Computed values

Within r2SCAN, Hf6NiGe2 (P-62m) (under uniaxial strain of -1% in the [0001] direction) is found to have a near-Fermi-level density of states (DOS, window half-width ≈ 0.2 eV) of 0.752 states/eV per atom, an E_strained − E_unstrained of 0.716 meV atom⁻¹ and a uniaxial tensile stress (negative in compression) of -1.061 GPa.
YLuAu6 (Pmm2) was studied in LDA, where its near-Fermi-level density of states (DOS, window half-width ≈ 0.2 eV) equals 0.333 states/eV per atom.